| Crystal | Symmetry | Method | Remark | Result |
|---|---|---|---|---|
| trigonal In₂SnSe₃ | P3m1 | r2SCAN | - | unit cell volume (Z = 1) 161.3 Å³; volume per atom 26.88 Å³ |
| trigonal TeSe₃ | P3₁21 | r2SCAN+D3(BJ)-ATM | doubtful: it relaxed to a cell whose proportions differ from the given one's by over 8% | unit-cell volume (12 atoms) 354.3 Å³; volume per atom 29.52 Å³ |
| cubic Fe₃Mo | Pm3̄n | r2SCAN | doubtful | volume of the conventional unit cell (8 atoms) 101.3 Å³ |
| A15 triniobium aluminide | - | HSE06 | - | unit-cell volume 137.8 Å³; number of atoms in the cell 8 |
| hexagonal Cu₂CdSn | P6̄m2 | PET-MAD-S 1.6 (machine-learned potential) | - | unit-cell volume 73.41 Å³; number of atoms in the cell 4; volume per atom 18.35 Å³ |
| tetragonal CaMgRh₂N₂ | P4/mmm | optB86b-vdW | - | cell volume V (6 atoms) 85.65 Å³ |
| wurtzite CdS | P63mc | PBEsol | - | unit cell volume 98.82 Å³; number of formula units Z 2 |
| hexagonal Li₂MgSb | P6₃/mmc | r2SCAN | - | unit-cell volume (Z = 2) 175.5 Å³ |
| monoclinic ordered Sn₀.₂₅Si₀.₇₅ | Cm | HSE06 | - | unit cell volume 372.8 Å³; number of atoms in the cell 16 |
| orthorhombic InAl₂P₃ | Imm2 | PBEsol | - | unit cell volume (Z = 2) 263.2 Å³ |
| orthorhombic Ni₂CuIn₃ | Cmmm | MACE-MPA-0 (machine-learned potential) | - | unit-cell volume (Z = 2) 217.0 Å³; volume per atom 18.09 Å³ |
| Ag2AuIn | P4/mmm | PBEsol | - | unit-cell volume 71.15 Å³; number of atoms in the cell 4 |
| orthorhombic MgZn₄SeTe₄ | Imm2 | PET-OMat-S (machine-learned potential) | - | unit-cell volume 584.9 Å³; number of formula units Z 2; volume per atom 29.25 Å³ |
| trigonal MoAlGe | P3₂12 | r2SCAN+rVV10 | - | conventional cell volume (9 atoms) 133.9 Å³; volume per atom 14.88 Å³ |
| cubic perovskite magnesium metatitanate | - | rigid-ion Morse (force field) | - | unit cell volume 55.34 Å³; number of atoms in the cell 5 |
| InGaTe3 | P21/c | r2SCAN | - | unit cell volume (20 atoms) 695.6 Å³; volume per atom 34.78 Å³ |